Computed values

Ba3PS in P2_1/m, monoclinic; r²SCAN+rVV10; field gradient Vzz (P) 1.50 ×10²¹ V/m²; field gradient's asymmetry (P) 0.03; field gradient Vzz (S) -0.18 ×10²¹ V/m²; field gradient's asymmetry (S) 0.49; quadrupole coupling size (S) 0.300 MHz; highest NQR line (S) 0.156 MHz
K2AgP in Cmcm, orthorhombic, p-type carriers; HSE06+SOC; Seebeck coefficient at 300 K (doping 1e+18 per cm³) 641 μV/K; Seebeck coefficient at 300 K (doping 1e+19 per cm³) 444 μV/K; Seebeck coefficient at 300 K (doping 1e+20 per cm³) 261 μV/K; Seebeck coefficient at 300 K (doping 1e+21 per cm³) 122 μV/K
Cu6NiGeS8 in F-43m, cubic; r2SCAN meta-GGA; states at the Fermi level per eV per atom of its element (Cu 3d) 0.63; states at the Fermi level per eV per atom of its element (Ni 3d) 1.30; states at the Fermi level per eV per atom of its element (Ge 4s) 0.008; states at the Fermi level per eV per atom of its element (Ge 4p) 0.030; states at the Fermi level per eV per atom of its element (S 3p) 0.70
Ba4PtN in C2/m, monoclinic; r²SCAN+rVV10; energy above hull 57 meV/atom; cohesive energy 3.90 eV/atom; density 5.28 g/cm³; formation energy with spin-orbit coupling -0.574 eV/atom
La5CoGa2 in Pbam; r²SCAN+rVV10; energy of formation -0.36 eV/atom
β-trisilicon tetranitride in P6_3/m, hexagonal, defect pair of a N monovacancy and an O substitutional on N; PBE0 (remark: O_N–v_N(-2) has rearranged away from the named sites; the host may rearrange around O_N–v_N(-3)); transition level above valence band (-2/-3) 5.51 eV
AlB4N5 in Imm2, orthorhombic; r2SCAN meta-GGA; lattice constant a 2.657 Å; lattice constant b 13.40 Å; lattice constant c 3.770 Å; density 3.470 g/cm³; mean distance to the nearest neighbour 1.593 Å; shortest distance from Al to its first shell of neighbours 1.783 Å
Ga2Si2O7 in C2/c, monoclinic, element: O; harmonic phonons in HSE06 (as a correction to r²SCAN's); root-mean-square displacement of O along one axis at 0 K by HSE06 0.055 Å; root-mean-square displacement of O along one axis at 298 K by HSE06 0.083 Å
HoCuPb in P63mc; r2SCAN meta-GGA; absorption of a small sphere in water (400 to 700 nm) 12 μm²/μm³; absorption of a small sphere in water (700 to 1350 nm) 2.6 μm²/μm³
KScHBP2O9 in P-1, triclinic; r2SCAN meta-GGA; rms displacement at 298 K (K, a) 0.115 Å; rms displacement at 298 K (K, b) 0.139 Å; rms displacement at 298 K (K, c) 0.140 Å; rms displacement at 298 K (Sc, a) 0.074 Å; rms displacement at 298 K (Sc, b) 0.080 Å; rms displacement at 298 K (Sc, c) 0.080 Å
dhcp La in P63/mmc; BEEF-vdW; bulk modulus 26 GPa; vs expt.: bulk modulus 24.617 GPa (298 K, isothermal)
RbLi2P in Pmmn, orthorhombic; r²SCAN shifted to the HSE06 gap; refractive index at 589 nm (along a) 2.45; refractive index at 589 nm (along b) 2.73; refractive index at 589 nm (along c) 2.72
Ti4VC4 in C2/m, monoclinic, spin-orbit: if heavy; r²SCAN with the coupling to phonons; Sommerfeld coefficient γ in r2SCAN, with any correction for spin-orbit coupling 8.81 mJ/(mol K²)
CaAgFeF6 in P4_2nm, tetragonal; r²SCAN+U; density 3.99 g/cm³
Na2MgSbH in P4/mmm, tetragonal; PET-MAD-S 1.6 (machine-learned potential) (remark: without LO-TO splitting); top optical phonon 903 cm-1
hcp metallic silver, shear strain of +2.25% between the [11-20] and [0001] directions; SCC-DFTB (tight binding); lowest optical phonon at the zone centre (negative if imaginary) 39.13 cm⁻¹